Computed values

Calculations on ZrMnCoSn in F-43m, #216 with PBEsol+SOC yield a N(E) within ~0.4 eV of E_F of 0.922 states/eV per atom.
With DFT (PBEsol), we obtain for Ge_{Si} in MgLaRhSi2 in I-4m2, #119 (1 in 10) a N(E) within ~0.4 eV of E_F of 0.490 states/eV per atom.
With DFT-LDA, we obtain for SiCP2 in Pmn21, #31 a N(E) within ~0.4 eV of E_F of 0.097 states/eV per atom.
Calculations on Ni_{Zn} in Zn2Al7 in P-31m, #162 (1 in 6) with hybrid DFT (HSE06) (remark: doubtful) yield a N(E) within ~0.4 eV of E_F of 0.296 states/eV per atom.
Calculations on LaPdAlGa in Amm2, #38 (1 + 1 superlattice) with DFT (r2SCAN) yield a N(E) within ~0.4 eV of E_F of 0.652 states/eV per atom.
Calculations on B_{i}^× in Ta4VN5 in P-6m2, #187 (40-atom cell) with DFT (r2SCAN) yield a N(E) within ~0.4 eV of E_F of 0.182 states/eV per atom.
With OFR2, we obtain for delta-MoN in P63mc a N(E) within ~0.4 eV of E_F of 0.395 states/eV per atom.
With WC, we obtain for Lu substituting for Sc (next to 1 Fe, 6 Sc and 7 Zn) in Sc6FeZn5 in C2/m (1 in 12) a N(E) within ~0.4 eV of E_F of 0.716 states/eV per atom.